Computed values

HgPbSe2 (Pnma, #62) was studied in r2SCAN, where its cell volume (16 atoms) equals 460.3 Å³.

Within BEEF-vdW, Ba2CsO6At (R-3, #148) is found to have a cell volume (hexagonal axes) of 621.1 Å³, a number of atoms in the cell of 30 and a volume per atom of 20.70 Å³.